When antisite yttrium on the antimony sublattice (Y<sub>Sb</sub>) in double perovskite Ba<sub>2</sub>YSbO<sub>6</sub> is calculated with r2SCAN with HSE06 band edges, the (2-/-) CTL above the VBM is 1.17 eV and the (2-/-) CTL below the CBM is 4.56 eV. We ran HSE06 hybrid DFT on the calcium self-interstitial (Ca<sub>i</sub>) in KCaF<sub>3</sub> (space group Pnma) (remark: further charges may be stable) and found that its (0/2+) CTL above the VBM is 8.08 eV and its (0/2+) CTL below the CBM is 0.89 eV. When the magnesium interstitial (Mg<sub>i</sub>) in melt-quenched amorphous SnO<sub>2</sub> (site-to-site average) is calculated with HSE06 hybrid DFT (remark: this method failed its lab check; a learned potential made the glass; only 3 of 6 sites gave a value; the carrier often lies away from the defect), the (0/+) CTL above the VBM is 2.36 eV and the (0/+) CTL below the CBM is 0.03 eV. We ran HSE06 hybrid DFT on an oxygen vacancy (V<sub>O</sub>) in monoclinic wolframite ScNbO<sub>4</sub> (4g (0.28, 0.39, 0.06)) (remark: further charges may be stable) and found that its (+/2+) CTL above the VBM is 3.70 eV, its (+/2+) CTL below the CBM is 1.51 eV, its (0/+) CTL above the VBM is 3.92 eV and its (0/+) CTL below the CBM is 1.29 eV. When Zn vacancy in MgZnSe2 (space group Pmn21) is calculated with r2SCAN+rVV10 with HSE06 band edges, the (2-/-) CTL above the VBM is 1.57 eV and the (2-/-) CTL below the CBM is 1.41 eV. We ran HSE06 hybrid DFT on an oxygen vacancy (V<sub>O</sub>) in CaZnOS (space group P6<sub>3</sub>mc) (remark: further charges may be stable) and found that its (+/2+) CTL above the VBM is 1.49 eV, its (+/2+) CTL below the CBM is 2.55 eV, its (0/+) CTL above the VBM is 1.84 eV and its (0/+) CTL below the CBM is 2.20 eV. We ran DD-RSH-CAM on the hydrogen interstitial (H<sub>i</sub>) in Sn<sub>7</sub>GeO<sub>16</sub> (space group Immm) and found that its (0/+) CTL above the VBM is 4.13 eV and its (0/+) CTL below the CBM is 0.02 eV. When S on O's site in ErPO4 (space group I41/amd) is calculated with DD-RSH-CAM (remark: further charges may be stable; 4f levels left out), the (2+/4+) CTL above the VBM is 1.37 eV, the (2+/4+) CTL below the CBM is 8.75 eV, the (0/2+) CTL above the VBM is 2.94 eV, the (0/2+) CTL below the CBM is 7.17 eV, the (2-/0) CTL above the VBM is 7.84 eV and the (2-/0) CTL below the CBM is 2.27 eV. When the hydrogen interstitial (H<sub>i</sub>) in CaV<sub>2</sub>O<sub>6</sub> (space group C2/m) is calculated with HSE06 hybrid DFT, the (0/+) CTL above the VBM is 2.62 eV and the (0/+) CTL below the CBM is 1.88 eV. We ran r2SCAN+rVV10 with HSE06 band edges on silicon at the boron position (Si<sub>B</sub>) in Tl<sub>3</sub>BSe<sub>3</sub> (space group P2<sub>1</sub>/m) and found that its (0/+) CTL above the VBM is 0.66 eV, its (0/+) CTL below the CBM is 0.57 eV, its (-/0) CTL above the VBM is 0.68 eV and its (-/0) CTL below the CBM is 0.55 eV. When titanium at the tantalum position (Ti<sub>Ta</sub>) in Li<sub>7</sub>TaO<sub>6</sub> (space group R3) is calculated with HSE06 hybrid DFT, the (-/0) CTL above the VBM is 1.21 eV, the (-/0) CTL below the CBM is 4.89 eV, the (2-/-) CTL above the VBM is 5.55 eV and the (2-/-) CTL below the CBM is 0.55 eV. We ran r2SCAN with HSE06 band edges on chlorine at the oxygen position (Cl<sub>O</sub>) in monoclinic LaNbO<sub>4</sub> (on the 8f position with (x, y, z) = (0.24, 0.47, 0.18)) (remark: further charges may be stable) and found that its (0/+) CTL above the VBM is 3.82 eV. We ran PBE0 on the hydrogen interstitial next to lanthanum at the zirconium position (H<sub>i</sub>–La<sub>Zr</sub>) in monoclinic ZrO<sub>2</sub> (space group P2<sub>1</sub>/c) and found that its (0/+) CTL above the VBM is 0.89 eV and its (2-/0) CTL above the VBM is 4.52 eV. We ran r2SCAN with HSE06 band edges on a barium vacancy (V<sub>Ba</sub>) in Ba<sub>2</sub>Sc<sub>2</sub>(B<sub>2</sub>O<sub>5</sub>)(BO<sub>3</sub>)<sub>2</sub> (space group C2/c) (remark: further charges may be stable) and found that its (2-/-) CTL above the VBM is 1.61 eV and its (2-/-) CTL below the CBM is 3.71 eV. We ran HSE06 hybrid DFT on bromine at the selenium position (Br<sub>Se</sub>) in cristobalite-like GeSe<sub>2</sub> (space group I-42d) (remark: further charges may be stable) and found that its (-/+) CTL above the VBM is 1.48 eV and its (-/+) CTL below the CBM is 0.98 eV. When nitrogen at the sulfur position (N<sub>S</sub>) in BaAl<sub>4</sub>S<sub>7</sub> (space group Pmn2<sub>1</sub>) (at (0.25, 0.17, 0.03) on the 4b Wyckoff position) is calculated with r2SCAN with HSE06 band edges (remark: further charges may be stable), the (-/0) CTL above the VBM is 0.97 eV and the (-/0) CTL below the CBM is 3.18 eV. We ran r2SCAN+rVV10 with HSE06 band edges on a cesium vacancy (V<sub>Cs</sub>) in CsTbZnSe<sub>3</sub> (space group Cmcm) (remark: further charges may be stable; 4f levels left out) and found that its (-/0) CTL above the VBM is 0.27 eV and its (-/0) CTL below the CBM is 2.72 eV. We ran r2SCAN with HSE06 band edges on O vacancy in RbNbO3 (space group P4mm) (site 2c at 0.5 0 0.6) (remark: further charges may be stable) and found that its (+/2+) CTL above the VBM is 2.82 eV. We ran HSE06 hybrid DFT on oxygen at the fluorine position next to sodium at the calcium position (O<sub>F</sub>–Na<sub>Ca</sub>) in cubic CaF<sub>2</sub> (remark: the host may rearrange around Na_Ca–O_F(0)) and found that its (-/0) CTL above the VBM is 2.99 eV and its (-/0) CTL below the CBM is 6.46 eV. When the fluorine interstitial next to silicon at a substitutional site (F<sub>i</sub>–Si<sub>Ge</sub>) in Ge is calculated with HSE06 hybrid DFT, the (-/+) CTL above the VBM is 0.16 eV and the (-/+) CTL below the CBM is 0.59 eV. We ran r2SCAN with HSE06 band edges on a silicon vacancy (V<sub>Si</sub>) in chalcopyrite BeSiAs<sub>2</sub> (remark: further charges may be stable) and found that its (3-/2-) CTL above the VBM is 1.60 eV and its (3-/2-) CTL below the CBM is 0.06 eV. We ran DD-RSH-CAM on the tin self-interstitial (Sn<sub>i</sub>) in 1T-SnSe<sub>2</sub> (space group P-3m1) (remark: further charges may be stable) and found that its (2+/4+) CTL above the VBM is 0.67 eV, its (2+/4+) CTL below the CBM is 0.77 eV, its (+/2+) CTL above the VBM is 1.37 eV, its (+/2+) CTL below the CBM is 0.08 eV, its (0/+) CTL above the VBM is 1.43 eV and its (0/+) CTL below the CBM is 0.02 eV. When Ca on Cu's site in CaCuAs (space group P63/mmc) is calculated with HSE06 hybrid DFT, the (0/+) CTL above the VBM is 0.49 eV and the (0/+) CTL below the CBM is 0.02 eV. In experiments on Si (Fd-3m), the defect level above the valence band is 1.07 eV (for Sb, donor) and the defect level below the conduction band is 39 meV (for Sb, donor, Si site). When antimony at a substitutional site (Sb<sub>Si</sub>) in hexagonal diamond Si (space group P6<sub>3</sub>/mmc) is calculated with r2SCAN with HSE06 band edges, the (0/+) CTL above the VBM is 0.94 eV and the (0/+) CTL below the CBM is 0.03 eV. We ran r2SCAN with HSE06 band edges on sulfur at the phosphorus position (S<sub>P</sub>) in BeP<sub>2</sub> (space group C2/c) (on the 8f position with (x, y, z) = (0.17, 0.06, 0.92)) and found that its (0/+) CTL above the VBM is 0.95 eV and its (0/+) CTL below the CBM is 0.60 eV. We ran HSE06 hybrid DFT on an indium vacancy next to antisite zinc on the gallium sublattice (V<sub>In</sub>–Zn<sub>Ga</sub>) in InGaZnO<sub>4</sub> (space group P2/m) (alloy with ordered site occupancy) (remark: Zn_Ga–v_In(-4) can rearrange into a lower defect; Zn_Ga–v_In(-4) may not be converged; Zn_Ga–v_In can rearrange into a lower defect) and found that its (4-/3-) CTL above the VBM is 1.95 eV and its (4-/3-) CTL below the CBM is 1.04 eV. When V on Ti's site in TiSnO3 (space group P21/m) is calculated with r2SCAN+rVV10 with HSE06 band edges (remark: further charges may be stable), the (0/+) CTL above the VBM is 1.01 eV, the (0/+) CTL below the CBM is 2.07 eV, the (-/0) CTL above the VBM is 1.92 eV, the (-/0) CTL below the CBM is 1.17 eV, the (3-/-) CTL above the VBM is 2.62 eV and the (3-/-) CTL below the CBM is 0.47 eV. We ran DD-RSH-CAM on the hydrogen interstitial (H<sub>i</sub>) in Hf<sub>3</sub>O<sub>3</sub>N<sub>2</sub> (space group Cmcm) (remark: further charges may be stable) and found that its (-/+) CTL above the VBM is 3.47 eV and its (-/+) CTL below the CBM is 1.95 eV. When a vacancy of O next to a vacancy of O in hexagonal La2O3 (space group P-3m1) is calculated with PBE0, the (2+/3+) CTL above the VBM is 4.04 eV, the (+/2+) CTL above the VBM is 4.30 eV, the (0/+) CTL above the VBM is 4.88 eV and the (-/0) CTL above the VBM is 5.23 eV. When sulfur at the oxygen position next to carbon at the oxygen position (S<sub>O</sub>–C<sub>O</sub>) in monoclinic HfO<sub>2</sub> is calculated with PBE0 (remark: C_O–S_O(+6) may not be converged; C_O–S_O(+4) may not be converged; a level of C_O–S_O may be missing), the (4+/6+) CTL above the VBM is 2.64 eV. When lithium at the magnesium position (Li<sub>Mg</sub>) in MgZn<sub>7</sub>O<sub>8</sub> (space group Cm) is calculated with DD-RSH-CAM (remark: further charges may be stable), the (-/0) CTL above the VBM is 1.54 eV and the (-/0) CTL below the CBM is 2.83 eV. When Se on Br's site in CsCdBr3 (space group P63/mmc) is calculated with HSE06 hybrid DFT, the (+/3+) CTL above the VBM is 0.48 eV, the (+/3+) CTL below the CBM is 3.64 eV, the (0/+) CTL above the VBM is 1.61 eV, the (0/+) CTL below the CBM is 2.51 eV, the (-/0) CTL above the VBM is 1.72 eV and the (-/0) CTL below the CBM is 2.40 eV.